Computed values

tetragonal HgFe(SCN)4 in I-4, tetragonal by r2SCAN -> cell volume (28 atoms) 569.2 Å³